First-principles data

formula; symmetry; method; remark; result
P1 Ru1 S1; No. 4; r2SCAN meta-GGA; -; calculated minimum direct energy gap 1.48 eV
Ag2 Se1 Si1 Te2; No. 36; r2SCAN meta-GGA; signs depend on the cell's orientation; "frequency-doubling coefficient d31 -135 pm/V; frequency-doubling coefficient d33 94.5 pm/V; frequency-doubling coefficient d32 -89.9 pm/V"